Ti3HfN4 in Pmmm, no. 47 | r²SCAN+SOC | unit cell volume 80.79 Å³ | number of formula units Z 1
TaWMo2As4 in Pmm2 | PBEsol | unit cell volume 129.0 Å³ | number of atoms in the cell 8 | volume per atom 16.13 Å³